First-principles data

Al2CNZr4 (space group P-31m)
functional: PET-OMat-S (machine-learned potential)
unit cell volume (Z = 3): 407.9 Å³
volume per atom: 17.00 Å³

Pb3S2Se (space group P-3m1)
functional: DFT (PBEsol)
unit cell volume (Z = 1): 158.7 Å³

silver copper palladium bromide (AgCuPdBr6) (space group P4_2nm)
functional: r²SCAN+rVV10
unit cell volume: 449.6 Å³
number of formula units Z: 2

lutetium zirconium oxide (Lu2Zr3O9) (space group P1)
functional: r2SCAN meta-GGA
unit cell volume (Z = 1): 171.8 Å³

cadmium mercury fluoride (Cd2HgF6) (space group C2/m)
functional: DFT-LDA
unit cell volume (36 atoms): 461.4 Å³

potassium magnesium titanium fluoride (K3Mg2Ti2F13) (space group Amm2)
functional: r²SCAN+U
unit cell volume: 581.6 Å³
number of atoms in the cell: 40
volume per atom: 14.54 Å³

LaSbTe3 (space group P2_1/m)
functional: MACE-MPA-0 (machine-learned potential)
unit cell volume: 337.8 Å³
number of formula units Z: 2

MgO (space group Fm-3m)
functional: r²SCAN+D4
unit cell volume: 73.27 Å³
number of atoms in the cell: 8
volume per atom: 9.159 Å³

Be3MgSe2Te2 (space group Pmn2_1)
functional: r²SCAN+rVV10
unit cell volume: 350.2 Å³
number of formula units Z: 2
volume per atom: 21.89 Å³

lanthanum iridium nickel arsenide (LaIrNiAs2) (space group P4/nmm)
functional: DFT (PBE)
unit cell volume (Z = 2): 184.4 Å³
volume per atom: 18.44 Å³

L12 NbRu3
functional: TPSS
unit cell volume: 58.50 Å³
number of atoms in the cell: 4

Ag2HfS8Sc2Zr (space group C2/m)
functional: HSE06 hybrid DFT
unit cell volume (28 atoms): 617.2 Å³

sodium palladium vanadium oxide (NaPdVO4) (space group P4_122)
functional: r2SCAN meta-GGA
unit cell volume: 374.4 Å³
number of atoms in the cell: 28

chromium molybdenum silicide (Cr3Mo3Si2) (space group R-3)
functional: SevenNet-0 (machine-learned potential)
unit cell volume (hexagonal axes): 642.5 Å³
number of formula units Z: 6

palladium silicide (Pd3Si) (space group Pm-3m)
functional: SCAN
unit cell volume: 55.81 Å³
number of formula units Z: 1

lutetium nitride (Lu2N) (space group I4_1/amd)
functional: r2SCAN meta-GGA
unit cell volume: 223.4 Å³
number of atoms in the cell: 12
volume per atom: 18.62 Å³

MoTi2C (space group Cmcm)
functional: DFT (PBEsol)
unit cell volume (Z = 4): 204.4 Å³

GeN4O2Si2Ti (space group P1)
functional: DFT (PBEsol)
unit cell volume: 135.1 Å³
number of formula units Z: 1

CHf2N3Nb2 (space group Pmmm)
functional: OFR2
unit cell volume: 89.60 Å³
number of atoms in the cell: 8

strontium gold silicide (SrAuSi3) (space group I4mm)
functional: r²SCANh
unit cell volume (Z = 2): 193.2 Å³

HfZrO4 (space group P-4m2)
functional: DFT (PBEsol)
unit cell volume (6 atoms): 65.66 Å³
volume per atom: 10.94 Å³

Hf2Rh intermetallic (space group I4/mcm)
functional: r2SCAN meta-GGA
unit cell volume: 233.3 Å³
number of formula units Z: 4

zinc-blende BeTe
functional: MACE-MPA-0 (machine-learned potential)
unit cell volume: 185.4 Å³
number of formula units Z: 4

LuN (space group Fm-3m)
functional: DFT (PBE)
unit cell volume: 108.0 Å³
number of atoms in the cell: 8